Calculated properties

[optB88-vdW] Co₃MnPd₃Pt [No. 99] (remark: another spin order may be lower): total magnetic moment = 9.94 μB/formula unit
[DFT (r2SCAN)] CrRu₃Si₄ [No. 146]: total magnetic moment = 2.00 μB/formula unit
[DFT (r2SCAN)] AlBiCs₂O₄ [No. 31]: total magnetic moment = 0.00 μB/formula unit
[DFT (r2SCAN)] CdCl₂ITl [No. 62]: total magnetic moment = 0.00 μB/formula unit
[rev-vdW-DF2] Ga₂HgS₂ [No. 166]: total magnetic moment = 0.00 μB/formula unit
[r2SCAN+rVV10] YTiF6 [Fm-3m] (remark: another spin order may be lower): total magnetic moment = 1.00 μB/formula unit
[optB88-vdW] Ta8Nb8InSe6S [P4mm]: total magnetic moment = 0.00 μB/formula unit
[DFT (PBE)] Ba2AlS3Cl [P21/m]: total magnetic moment = 0.00 μB/formula unit
[DFT (r2SCAN)] Ba2FeNbO6 [P4/mmm]: total magnetic moment = 0.00 μB/formula unit
[r2SCAN+rVV10] CdGeTe₄Tl₂ [No. 121]: total magnetic moment = 0.00 μB/formula unit
[r2SCAN+U] MnO₅V₄ [No. 8]: total magnetic moment = 0.00 μB/formula unit
[DFT (r2SCAN)] As₂Cs₂Ge [No. 72]: total magnetic moment = 0.00 μB/formula unit
[DFT (r2SCAN)] Y5Ru2 [C2/c]: total magnetic moment = 0.00 μB/formula unit
[DFT (r2SCAN)] AgS₂Sc [No. 109]: total magnetic moment = 0.00 μB/formula unit
[DFT (r2SCAN)] LiNiSn2O6 [C2/c] (remark: another spin order may be lower): total magnetic moment = 1.0 μB/formula unit
[DFT (r2SCAN)] NiP₆W [No. 12]: total magnetic moment = 0.00 μB/formula unit
[DFT (r2SCAN)] CrB-type BV [No. 63]: total magnetic moment = 0.00 μB/formula unit
[DFT (r2SCAN)] Hf₂Ni₃ [No. 63] (remark: the magnetic order is undecided): total magnetic moment = 0.00 μB/formula unit
[DFT (PBEsol)] Au₃Co₃Mn₂ [No. 115] (remark: another spin order may be lower): total magnetic moment = 11.93 μB/formula unit
[DFT (PBE)] Ni₂Si₂Tm [No. 139] (remark: 4f moments left out): total magnetic moment = 0.00 μB/formula unit
[r2SCAN+rVV10] MnNiRhTa [No. 119] (remark: not the ground state): total magnetic moment = 3.77 μB/formula unit
[r2SCAN+rVV10] TlOBr [Pmmn]: total magnetic moment = 0.00 μB/formula unit
[DFT (r2SCAN)] Co₃O₆Te [No. 146] (remark: the magnetic order is undecided): total magnetic moment = 3.0 μB/formula unit
[r2SCAN+rVV10] As₂K₅Pd₂ [No. 63]: total magnetic moment = 0.00 μB/formula unit
[DFT (r2SCAN)] CoMnSn₄ [No. 124]: total magnetic moment = 0.00 μB/formula unit
[HSEsol] As₂BaLi₂ [No. 139]: total magnetic moment = 0.00 μB/formula unit
[DFT (r2SCAN)] Ca4MgSn3 [I4/mcm]: total magnetic moment = 0.00 μB/formula unit
[DFT (r2SCAN)] BeLaMgN₄P [No. 144]: total magnetic moment = 0.00 μB/formula unit
[r2SCAN+rVV10] AgCuSe [P4/nmm]: total magnetic moment = 0.00 μB/formula unit
[DFT (r2SCAN)] Mn₂RuSi₃Ti₃ [No. 38]: total magnetic moment = 0.25 μB/formula unit
[DFT (r2SCAN)] MnAu8Zn6 [R-3]: total magnetic moment = 0.00 μB/formula unit
[HSEsol] In15BAs16 [I-43m]: total magnetic moment = 0.00 μB/formula unit